| Formula | Space group | Theory | Result |
|---|---|---|---|
| LaAg2BiS4 | #10 | r²SCAN | m* of holes at 15° from the c-axis 0.21 m_0; mh* along b 0.49 m_0; hole eff. mass (15° from bc-plane normal) 0.57 m_0 |
| C9H8N2S | #78 | r2SCAN+rVV10 | hole eff. mass (ab plane) 16 m_0; effective mass of holes in the c direction 3.6 m_0 |